First-principles data

* X1 oxyorthosilicate-type La$_{2}$SiO$_{5}$(100) covered by Ag(111): r2SCAN+rVV10 vertical distance across the interface 2.59 Å
* Ag$_{2}$InF$_{6}$ (P4$_{2}$/mnm): r2SCAN meta-GGA electric field gradient (EFG) V$_{zz}$ at silver nuclei 10.9 ×10²¹ V/m², Ag quadrupolar asymmetry parameter η$_{Q}$ 0.13, electric field gradient (EFG) V$_{zz}$ at indium nuclei 6.63 ×10²¹ V/m², In quadrupolar asymmetry parameter η$_{Q}$ 0.77, magnitude of the In quadrupole coupling constant 124 MHz, position of the highest-frequency peak in the indium NQR spectrum 19.6 MHz